Computed values

LDA run on Li₂KICl₂ (space group I-42m) finished: cell volume V (Z = 4) = 593.2 Å³
PBE run on rocksalt SnSe finished: cell volume V = 222.7 Å³, number of atoms in the cell = 8
r2SCAN run on Ca5(AsO4)3Cl (space group P63) finished: unit-cell volume (42 atoms) = 601.0 Å³
PBEsol run on RuCo (space group R-3m) finished: unit cell volume (hexagonal axes) = 71.65 Å³, number of formula units Z = 3
r2SCAN run on PtSi₂ (space group Fm-3m) finished: unit cell volume = 191.6 Å³, number of formula units Z = 4
SevenNet-l3i5 (machine-learned potential) run on Cu₁₂AlZnBi₂ (space group P-6m2) finished: volume of the conventional unit cell (16 atoms) = 231.0 Å³
PBE0 run on L12 LaPd₃ finished: unit-cell volume = 74.24 Å³, number of formula units Z = 1
r2SCAN run on Y₂Co₃Sn₅ (space group Cmc2₁) finished: volume of the unit cell = 789.6 Å³, number of formula units Z = 4
r2SCAN run on Ba2HgTeO6 (space group C2/m) finished: volume of the conventional unit cell = 307.4 Å³, number of formula units Z = 2, volume per atom = 15.37 Å³
r2SCAN run on In3PAs2 (space group P4/mmm) finished: unit cell volume (6 atoms) = 136.5 Å³, volume per atom = 22.74 Å³
r2SCAN run on SrMg2MnSe4 (space group Cmcm) finished: cell volume V = 757.1 Å³, number of atoms in the cell = 32, volume per atom = 23.66 Å³
PBEsol run on PbZrO3 (space group Amm2) finished: unit cell volume (Z = 2) = 144.3 Å³
r²SCAN+rVV10 run on Te (space group P6₃mc) finished: unit cell volume (6 atoms) = 201.5 Å³
r2SCAN run on Lu₃InN₂ (space group P6₃/mmc) finished: conventional cell volume = 206.4 Å³, number of formula units Z = 2
SevenNet-l3i5 (machine-learned potential) run on Sm (space group P6₃/mmc) finished: volume of the conventional unit cell = 68.66 Å³, number of atoms in the cell = 2
LDA run on PtZnIn (space group F-43m) finished: unit cell volume = 224.0 Å³, number of formula units Z = 4
PET-MAD-S 1.6+D3(BJ) (machine-learned potential) run on Kr (space group P6₃/mmc) finished: cell volume V (2 atoms) = 94.02 Å³, volume per atom = 47.01 Å³
HSEsol+SOC run on TaRh₂Zn (space group Fm-3m) finished: volume of the unit cell (Z = 4) = 227.3 Å³
PET-OMat-S+D3(BJ) (machine-learned potential) run on 1T-SnSe₂ (space group P-3m1) finished: volume of the unit cell (3 atoms) = 77.18 Å³, volume per atom = 25.73 Å³
r2SCAN run on ZrCuAl4 (space group I4/mmm) finished: unit cell volume = 376.1 Å³, number of formula units Z = 4
r2SCAN run on CoNi₂ (space group Immm) finished: unit cell volume (6 atoms) = 63.36 Å³
r2SCAN run on Rb₃OsH₇ (space group Fmm2) finished: conventional cell volume (Z = 4) = 678.9 Å³
rev-vdW-DF2 run on TiTe₃ (space group P2₁/m) finished: volume of the unit cell (Z = 2) = 215.3 Å³
r2SCAN run on Rh5IrSe8 (space group P2/m) finished: cell volume V = 260.3 Å³, number of formula units Z = 1, volume per atom = 18.59 Å³
LDA run on anti-CdI2-type Ti₂O (space group P-3m1) finished: unit-cell volume = 34.69 Å³, number of formula units Z = 1, volume per atom = 11.56 Å³
PBEsol run on Ta₂Nb₂Ru (space group I4/mmm) finished: conventional cell volume (Z = 2) = 166.3 Å³, volume per atom = 16.63 Å³
PBEsol run on Zn₅S₄Te (space group P3m1) finished: unit cell volume = 416.8 Å³, number of formula units Z = 2
PBEsol run on CrHfCN (space group P4/mmm) finished: unit cell volume (4 atoms) = 41.52 Å³
PBEsol run on HfCr₄Zn₃ (space group P4/mmm) (remark: not the ground state) finished: volume of the unit cell = 115.6 Å³, number of atoms in the cell = 8
PBEsol run on RuPtPdNi5 (space group P4/mmm) finished: conventional cell volume (8 atoms) = 95.26 Å³
r²SCAN+U run on CuMgO2 (space group Cmmm) finished: unit cell volume = 167.0 Å³, number of atoms in the cell = 16, volume per atom = 10.44 Å³
MACE-MPA-0 (machine-learned potential) run on Mg₂Al₃InO₈ (space group Cm) finished: conventional cell volume (28 atoms) = 268.3 Å³, volume per atom = 9.584 Å³